| Formula | Space group | System | Method | Result |
|---|---|---|---|---|
| Mg3V2O8 | Cmce | +0.5% biaxial strain in the (001) plane | r²SCAN | lowest ω_opt(Γ) (< 0 if imaginary) 144.4 cm^-1; average high-frequency dielectric constant 3.551; direction-averaged n(0) 1.884 |
| LiYCu4 | F-43m, no. 216 | - | LDA | lowest ω_opt(Γ) (< 0 if imaginary) 137.3 cm^-1 |
| HfAl2 | Cmmm, no. 65 | - | r²SCAN | lowest ω_opt(Γ) (< 0 if imaginary) 135.2 cm^-1 |
| CsRbLiInH6 | P3m1, no. 156 | - | r²SCAN | lowest ω_opt(Γ) (< 0 if imaginary) 44.63 cm^-1; average high-frequency dielectric constant 3.290; direction-averaged n(0) 1.814; optical anisotropy Δn (n_e − n_o) 0.059 |
| LuAuOSe | Cmme | - | r²SCAN | lowest ω_opt(Γ) (< 0 if imaginary) 26.82 cm^-1 |
| LiHg2BSe4 | I-4, no. 82 | (001) in-plane biaxial strain of +3% | PET-MAD-S 1.6 (machine-learned potential) | lowest ω_opt(Γ) (< 0 if imaginary) 33.99 cm^-1 |
| SO3 | P21/c | +2% biaxial strain in the (010) plane | rVV10 | lowest ω_opt(Γ) (< 0 if imaginary) 40.63 cm^-1 |
| Ta2PtPd | Cmmm, no. 65 | (001) in-plane biaxial strain of +1.5% | r²SCAN | lowest ω_opt(Γ) (< 0 if imaginary) 57.64 cm^-1 |
| BaSrYAsO6 | F-43m, no. 216 | - | r²SCAN | lowest ω_opt(Γ) (< 0 if imaginary) 42.18 cm^-1; average high-frequency dielectric constant 3.972; direction-averaged n(0) 1.993; optical anisotropy Δn (n_e − n_o) 0.000 |
| Hf3ZrSe8 | P2/m, no. 10 | - | PBEsol | lowest ω_opt(Γ) (< 0 if imaginary) 46.69 cm^-1 |
| Th2NiSnN2As2 | P-4m2, no. 115 | - | MACE-MPA-0 (machine-learned potential) | lowest ω_opt(Γ) (< 0 if imaginary) -79.89 cm^-1 |
| MnCo2Ge | Fm-3m, no. 225 | under uniaxial strain of +1.6% in the [111] direction | PBEsol | lowest ω_opt(Γ) (< 0 if imaginary) 208.4 cm^-1 |
| Mg3Zn3S2Se4 | Cm | +2% uniaxial strain along [010], other dimensions held | PBEsol | lowest ω_opt(Γ) (< 0 if imaginary) 51.91 cm^-1 |
| Ti2CuAl | P4/mmm, no. 123 | - | r²SCAN | lowest ω_opt(Γ) (< 0 if imaginary) 164.0 cm^-1 |
| LuAsO4 | I41/a | on the lattice of LuVO4 | r²SCAN | lowest ω_opt(Γ) (< 0 if imaginary) 118.8 cm^-1; average high-frequency dielectric constant 3.787; direction-averaged n(0) 1.946; optical anisotropy Δn (n_e − n_o) -0.049 |
| InGaAl2P2Sb2 | P2, no. 3 | (001) in-plane biaxial strain of +2.4% | PBEsol | lowest ω_opt(Γ) (< 0 if imaginary) 53.43 cm^-1 |